Task: estimate the vdW-DF-cx result for SbCl5 (P63/mmc) (at 0.5 GPa) (remark: doubtful).
Answer: hole mass (harmonic mean over directions) 4.060 m_e